RbPCl6 [R-3m] was studied in r²SCAN+rVV10, where its unit cell volume (hexagonal axes, 24 atoms) equals 609.1 Å³.
InGe3N3 [P21/c] was studied in r2SCAN, where its unit cell volume (Z = 4) equals 465.6 Å³.
Au2AgSn [I-4m2, tetragonal] was studied in MACE-MPA-0 (machine-learned potential), where its unit cell volume (Z = 2) equals 156.5 Å³ and its volume per atom equals 19.56 Å³.
ZnAl2Se4 [P-42m, tetragonal] was studied in PET-OMAD-S (machine-learned potential), where its unit cell volume equals 163.5 Å³ and its number of formula units Z equals 1.
quadruple perovskite YCu3Co4O12 was studied in r²SCAN+U, where its unit cell volume (Z = 2) equals 356.8 Å³.
Within optPBE-vdW, Zn2SSe [R3m, rhombohedral] is found to have a unit cell volume (hexagonal axes, 12 atoms) of 265.8 Å³.
LiTbMn6O8 [R3, rhombohedral] was studied in PBE+U, where its unit cell volume (hexagonal axes, Z = 3) equals 592.3 Å³.
BaSr5O6 [P-62m, hexagonal] was studied in rigid-ion Morse (force field), where its unit cell volume (12 atoms) equals 213.2 Å³.
Ba2Sr3BiCuTi5O18 [P3, trigonal] was studied in r2SCAN, where its unit cell volume equals 369.9 Å³ and its number of atoms in the cell equals 30.
BaInAs [Pnma] was studied in r2SCAN, where its unit cell volume (12 atoms) equals 386.7 Å³.
Within PBE+D3(BJ), Hf4SSe5Te2 [P3m1, trigonal] is found to have a unit cell volume of 298.6 Å³ and a number of formula units Z of 1.
Within AM05, BaCaSbH [P-6m2, hexagonal] is found to have a unit cell volume of 110.8 Å³ and a number of atoms in the cell of 4.
Within HSE06, Ti3Rh [Cmcm] is found to have a unit cell volume of 249.1 Å³, a number of formula units Z of 4 and a volume per atom of 15.57 Å³.
Within PET-MAD-S 1.6 (machine-learned potential), Cd2ZnS2Se [Imm2, orthorhombic] is found to have a unit cell volume of 292.2 Å³ and a number of atoms in the cell of 12.
Within r2SCAN, MgHf3N [Pm-3m, cubic] is found to have a unit cell volume of 88.30 Å³, a number of atoms in the cell of 5 and a volume per atom of 17.66 Å³.
Be16Si16SbAs15P16 [P1, triclinic] was studied in r²SCANh, where its unit cell volume (64 atoms) equals 1141 Å³ and its volume per atom equals 17.83 Å³.
Au2CdSiS4 [Pmn21, orthorhombic] was studied in PET-MAD-S 1.6 (machine-learned potential), where its unit cell volume (16 atoms) equals 359.4 Å³ and its volume per atom equals 22.46 Å³.
Within r2SCAN, PdRu2O4 [Pm] is found to have a unit cell volume (77 atoms) of 861.6 Å³.
Within PBE, SiGe [Imm2] is found to have a unit cell volume of 187.0 Å³, a number of atoms in the cell of 8 and a volume per atom of 23.37 Å³.
Within r2SCAN, HfZrPt12In2 [I4/mmm, tetragonal] is found to have a unit cell volume (32 atoms) of 517.5 Å³.
Within r2SCAN, La13Ni2Al4 [Immm] is found to have a unit cell volume of 1213 Å³ and a number of atoms in the cell of 38.
Within r2SCAN, YIr2Ga5 [Immm] is found to have a unit cell volume of 281.0 Å³, a number of atoms in the cell of 16 and a volume per atom of 17.56 Å³.
Within PBE, orthorhombic NaOH is found to have a unit cell volume (12 atoms) of 136.4 Å³.
Within HSE06, CdZn3O4 [Pmn21, orthorhombic] is found to have a unit cell volume of 206.6 Å³ and a number of atoms in the cell of 16.
CsNa2As [Fm-3m, cubic] was studied in r2SCAN, where its unit cell volume equals 456.2 Å³ and its number of formula units Z equals 4.
Within r2SCAN, rock-salt YN [Fm-3m] is found to have a unit cell volume of 117.4 Å³, a number of formula units Z of 4 and a volume per atom of 14.67 Å³.
NaAl3Si3O11 [Cc, monoclinic] was studied in r2SCAN, where its unit cell volume (72 atoms) equals 929.5 Å³ and its volume per atom equals 12.91 Å³.
Within PBEsol, Hf4PtZn [C2/m, monoclinic] is found to have a unit cell volume (12 atoms) of 229.3 Å³.
Within LDA, TaWIr6 [P-6m2, hexagonal] is found to have a unit cell volume of 114.9 Å³ and a number of formula units Z of 1.
Within PBEsol, Ti2MoGe2Si4 [C222, orthorhombic] is found to have a unit cell volume of 254.0 Å³, a number of atoms in the cell of 18 and a volume per atom of 14.11 Å³.
Within r²SCAN+rVV10, Ba3NiO4 [I4/mmm, tetragonal] is found to have a unit cell volume of 272.2 Å³ and a number of formula units Z of 2.
C8O4S2 [Pnnm, orthorhombic] was studied in r²SCAN+D3(BJ) (remark: doubtful), where its unit cell volume equals 395.2 Å³ and its number of formula units Z equals 2.